First-principles data

Within r²SCAN+rVV10, the rubidium telluride Rb2Te5 [C2/m, no. 12] is found to have a vibrational contribution to the free energy at 50 K of 12 meV atom⁻¹, a vibrational contribution to the free energy at 100 K of 2 meV atom⁻¹, a vibrational contribution to the free energy at 200 K of -35 meV atom⁻¹, a vibrational contribution to the free energy at 298 K of -83 meV atom⁻¹, a vibrational contribution to the free energy at 600 K of -277 meV atom⁻¹ and a vibrational contribution to the free energy at 1000 K of -594 meV atom⁻¹.